Simulation summary

compound & symmetry & functional & result \\
\hline
magnesium sesquicarbide & #58 & revTPSS & volume of the unit cell (Z = 2) 126.1 Å³; volume per atom 12.61 Å³ \\
Tb-Pd-Ag compound Tb2PdAg & #225 & PBE & cell volume (Z = 4) 369.1 Å³ \\
Lu2Pt3Ge & P63/mmc & r2SCAN & cell volume V (Z = 2) 213.7 Å³ \\
Ac2MgTiS6 & C2/m & r2SCAN & unit cell volume 452.2 Å³; number of formula units Z 2 \\
yttrium indium aluminum nitride (YIn2AlN4) & #10 & LDA & volume of the conventional unit cell (Z = 1) 94.46 Å³ \\
Mg16Zn16OTe31 & Cmm2 & HSEsol & volume of the unit cell 3807 Å³; number of atoms in the cell 128 \\
niobium chromium aluminum carbide (Nb3CrAl2C2) & #156 & PBEsol & volume of the unit cell 107.8 Å³; number of formula units Z 1; volume per atom 13.47 Å³ \\
stannite Cu2CdGeSe4 & I-42m & PBE0+SOC & cell volume V (16 atoms) 373.4 Å³ \\
Li-Mg-In compound LiMg5In4 & #2 & r2SCAN & volume of the unit cell (Z = 1) 220.6 Å³ \\
Cu6S5Se & #156 & PBEsol & unit cell volume (Z = 1) 207.7 Å³; volume per atom 17.31 Å³ \\
InAlGa2As2P2 & Pm & PBEsol & volume of the conventional unit cell 181.2 Å³; number of atoms in the cell 8; volume per atom 22.66 Å³ \\
TaPd2 & Immm & LDA & volume of the conventional unit cell 89.16 Å³; number of atoms in the cell 6; volume per atom 14.86 Å³ \\
tin silicide (SnSi) & #4 & MACE-MPA-0 (machine-learned potential) & conventional cell volume 288.3 Å³; number of formula units Z 6 \\
Ni3Pt2 & Fdd2 & r2SCAN & unit cell volume 510.0 Å³; number of formula units Z 8 \\
Nb-Pd-Zn compound Nb2Pd9Zn & #123 & r2SCAN & cell volume V 180.6 Å³; number of atoms in the cell 12 \\
Pt-Cu compound PtCu2 & #164 & MEAM (force field) & cell volume V (Z = 1) 39.74 Å³ \\
ordered Cd0.5Zn0.5Al2O4 & #216 & r2SCAN & cell volume (56 atoms) 558.3 Å³ \\
Cd4S3Se & #8 & PBEsol & volume of the conventional unit cell 408.4 Å³; number of formula units Z 2; volume per atom 25.53 Å³ \\
Y2Rh5InSi2 & P4/mbm & r2SCAN & conventional cell volume (Z = 2) 333.0 Å³ \\
calcium chromium fluoride (CaCrF5) & #15 & r2SCANh & volume of the conventional unit cell 393.1 Å³; number of atoms in the cell 28 \\
Fe-Co-Ni compound Fe4CoNi2 & #166 & r2SCAN & volume of the conventional unit cell (hexagonal axes) 239.8 Å³; number of formula units Z 3; volume per atom 11.42 Å³ \\
NiMoO4 & R-3 & r2SCAN+U+rVV10 & cell volume V (hexagonal axes) 475.6 Å³; number of atoms in the cell 36; volume per atom 13.21 Å³ \\
GeMg6O8 & #225 & HSE06 & volume of the conventional unit cell 589.2 Å³; number of formula units Z 4; volume per atom 9.820 Å³ \\
Mn-Ir-Al compound MnIr2Al3 & #123 & PET-OMat-S (machine-learned potential) & unit cell volume (6 atoms) 80.21 Å³ \\